Computed values

DFT-r2SCAN predicts that Al4SbAs3 [P-43m] has a band gap at 300 K in r2SCAN+rVV10 of 0.92 eV.